Compound	Symmetry	Theory	Cell volume V (hexagonal axes) [Å³]	Number of atoms in the cell	Volume per atom [Å³]
As2 B1 In1	R3	PBE+D3(BJ)	790.9	36	21.97